{"compound": "Rb2Li3GaS4", "space_group": "Ibam, No. 72", "method": "DFT (r2SCAN)", "centroid of the occupied S 3p PDOS (E_VBM = 0) [eV]": -1.29}
{"compound": "ZrTe6Cl6", "space_group": "Pbcm", "method": "r2SCAN+rVV10", "centroid of the occupied Cl 3p PDOS (E_VBM = 0) [eV]": -2.75}
{"compound": "Rb2Ga2Se3", "space_group": "C2/m, No. 12", "method": "r2SCAN+rVV10", "centroid of the occupied Se 4p PDOS (E_VBM = 0) [eV]": -2.18}
{"compound": "KTl(SH)2", "space_group": "I4/m", "method": "DFT (r2SCAN)", "centroid of the occupied H 1s PDOS (E_VBM = 0) [eV]": -4.65, "S 3p PDOS per atom integrated over occupied states": 4.8, "centroid of the occupied S 3p PDOS (E_VBM = 0) [eV]": -1.89}
{"compound": "KPuCl5", "space_group": "C2/c, No. 15", "method": "r2SCAN+U", "centroid of the occupied Cl 3p PDOS (E_VBM = 0) [eV]": -1.43}
{"compound": "KTl3In2Br6", "space_group": "C2/m, No. 12", "method": "r2SCAN+rVV10", "centroid of the occupied In 5s PDOS (E_VBM = 0) [eV]": -2.58, "In 5p PDOS per atom integrated over occupied states": 0.8, "Br 4p PDOS per atom integrated over occupied states": 5.4, "centroid of the occupied Br 4p PDOS (E_VBM = 0) [eV]": -2.49}
{"compound": "Tl2Te3", "space_group": "Cc", "method": "r2SCAN+rVV10", "centroid of the occupied Te 5p PDOS (E_VBM = 0) [eV]": -2.48}
{"compound": "TlSrTiBr6", "space_group": "Cc, No. 9", "method": "r2SCAN+U+rVV10", "centroid of the occupied Br 4p PDOS (E_VBM = 0) [eV]": -2.47}
{"compound": "Zn2SnS4", "space_group": "I-42m", "method": "DFT (r2SCAN)", "centroid of the occupied S 3p PDOS (E_VBM = 0) [eV]": -2.26}
{"compound": "Pb4TeBr6", "space_group": "Cm", "method": "r2SCAN+rVV10", "centroid of the occupied Te 5p PDOS (E_VBM = 0) [eV]": -0.90, "Br 4p PDOS per atom integrated over occupied states": 5.4, "centroid of the occupied Br 4p PDOS (E_VBM = 0) [eV]": -2.43}
{"compound": "Rb3Sr2NpS6", "space_group": "C2/m, No. 12", "method": "r2SCAN+rVV10", "centroid of the occupied S 3p PDOS (E_VBM = 0) [eV]": -1.56}
{"compound": "KLiPb2Br6", "space_group": "R3, No. 146", "method": "r2SCAN+rVV10", "centroid of the occupied Br 4p PDOS (E_VBM = 0) [eV]": -1.81}